Simulation summary

| formula | symmetry | system | theory | remark | result | lab value |
|---|---|---|---|---|---|---|
| TlBiCoF6 | P3 | - | r²SCAN+U | - | net magnetic moment 0.33 μB per atom | - |
| Ge2SbS3 | P2_1/m | two-dimensional crystal, 2L | HSE06 | - | density of states within about 0.2 eV of the Fermi level 0.127 states/eV per atom | - |
| Cs2NpCl6 | Fm-3m | - | PBEsol | - | formation energy -1.89 eV per atom | Cs2NpCl6 (P-3m1): formation enthalpy = -1976.2 kJ/mol (298.15 K) |
| RbNaSnO3 | C2/c | - | r²SCAN | - | electron density of states mass 0.40 m_e; effective density of conduction states at 300 K 6.4e+18 per cm³; distance to the next conduction band 3.06 eV; hole mass 4.1 m_e; hole density of states mass 10 m_e; effective density of valence states at 300 K 7.9e+20 per cm³ | - |
| La2RhAu3Zn4 | P-4m2 | - | r²SCAN | - | elastic constant (C11) 110 GPa; elastic constant (C12) 94.5 GPa; elastic constant (C13) 90.9 GPa; elastic constant (C33) 122 GPa; elastic constant (C44) 29.8 GPa; elastic constant (C66) 21.7 GPa | - |
| NaCrAs2O7 | C2 | - | r²SCAN+U | - | calculated band gap 3.03 eV | - |
| Sc2Au2In | P4/mbm | - | r²SCAN | metallic, and in good metals electrons carry most of the heat | bulk over shear modulus 2.25; longitudinal sound speed 4.12 km/s; transverse sound speed 2.18 km/s; mean sound speed 2.43 km/s; Debye temperature 266 K; minimum lattice thermal conductivity 0.63 W/(m K) | - |
| TaW3S7Se | P3m1 | - | GFN1-xTB (tight binding) | - | density of states within about 0.4 eV of the Fermi level 0.330 states/eV per atom | - |
| Ce2Ni2Zn | Immm | - | r²SCAN | - | volume 18.7 Å³ per atom | - |
| VRhPt6 | P4/mmm | - | r²SCAN | - | volume 14.8 Å³ per atom | - |
| Rb2Mn3Br8 | R-3m | - | r²SCAN+U+rVV10 | - | bulk modulus 20 GPa | - |
| Ti3P | I-4 | - | r²SCAN | - | colour CIELAB (L*) 79; colour CIELAB (a*) 0.00; colour CIELAB (b*) 5; colour CIELAB (C*) 5 | - |
| BaCrSeO6 | C2 | neutral Ne interstitial, 27-atom cell | r²SCAN | - | net spin moment of the cell 5.999 μB; largest spin moment on one atom 2.008 μB | - |
| Na3GaB4O9 | P2_1/m | - | r²SCAN | - | rms displacement at 298 K (B, a) 0.082 Å; rms displacement at 298 K (B, b) 0.080 Å; rms displacement at 298 K (B, c) 0.078 Å; rms displacement at 298 K (O, a) 0.090 Å; rms displacement at 298 K (O, b) 0.093 Å; rms displacement at 298 K (O, c) 0.085 Å | - |
| low-pressure Mg3BN3 | - | - | G₀W₀@r²SCAN | - | calculated least direct gap by G0W0 with spin-orbit coupling 3.29 eV; calculated excess of the least direct gap over the band gap by G0W0 with spin-orbit coupling 0.00 eV | - |
| LaAuO3 | P21/m | at 300 K | r²SCAN | - | median free path (heat carriers) 58 nm; median speed (heat carriers) 2.1 km/s; median lifetime (heat carriers) 25 ps | - |
| C14H12Cl3N5Os | C2/c | 189Os Mössbauer parameters | r²SCAN+rVV10 | - | isomer shift against a source of ¹⁸⁹Ir (Os) -0.78 mm/s | - |
| La3CAs | Pm-3m | - | HISS+SOC | - | density of states within about 0.2 eV of the Fermi level 0.554 states/eV per atom | - |
| LaZnO2 | P-1 | - | r²SCAN | - | volume 15.1 Å³ per atom | - |
| NaMn2CrF8 | Cmmm | - | r²SCAN+U | - | hole mass (along c) 1.6 m_e; hole mass (along b) 4.6 m_e | - |
| Y2Zn6In | P-3m1 | - | r²SCAN | - | lattice constant a 5.759 Å; lattice constant c 5.837 Å; density 6.784 g/cm³; mean distance to the nearest neighbour 2.690 Å | - |
| Mn2NiSn3 | Cmmm | - | r²SCAN | - | field gradient Vzz (Mn) -4.46 ×10²¹ V/m²; field gradient's asymmetry (Mn) 0.90; quadrupole coupling size (Mn) 35.6 MHz; highest NQR line (Mn) 9.57 MHz; field gradient Vzz (Ni) 3.24 ×10²¹ V/m²; field gradient's asymmetry (Ni) 0.50 | - |
| Cr3Mo5 | Im-3m | - | SevenNet-l3i5 (machine-learned potential) | - | longitudinal speed of sound in a polycrystal 5.602 km/s; transverse speed of sound in a polycrystal 2.192 km/s; elastic Debye temperature 304.7 K | - |
| Mg7NiMn6O14 | R-3 | double counting: following, bands: pbesol, kelvin: 600 | PBEsol+DMFT at 600 K | - | magnetic ions' share of the states at the poorer edge of the gap by DMFT, taken as 0 if there is no gap or a wide band sets it 0.00 % | - |
| Bi4Te3Se3 | R3m | - | r²SCAN+rVV10 | - | rms displacement along one axis at 0 K (Bi) 0.038 Å; rms displacement along one axis at 0 K (Te) 0.041 Å; rms displacement along one axis at 0 K (Se) 0.045 Å | - |
| CsRbCu2BrCl3 | Cm | - | r²SCAN | - | mean electron effective mass 0.38 electron masses | - |
| Ba2AgAu4Sb3 | P-4m2 | - | r²SCAN+rVV10 | - | volume 25.6 Å³ per atom | - |
| Sc2TiZn | P4/mmm | - | r²SCAN | - | bulk modulus 75 GPa | - |
| Mn4Pd4BiSb3 | P-43m | - | r²SCAN | - | lowest optical phonon at the zone centre (negative if imaginary) 75.76 cm⁻¹ | - |
| CaMnPd6 | P4/mmm | - | r²SCAN | - | states at the Fermi level 0.77 per eV per atom | - |
| NbGa | Cmcm | -1.5% biaxial (010) strain at constant perpendicular cell length | PBEsol+DMFT | - | largest lasting moment of a d shell in the paramagnet 0.076 μB; largest instantaneous moment of a d shell 1.730 μB; mass enhancement of the quasiparticles 1.108 | - |
| Nb2RuAl3 | P6_3/mmc | - | r²SCAN | - | width of hyperbolic range 0.00 eV; mean interband ε2 from 800 to 2500 nm 43 | - |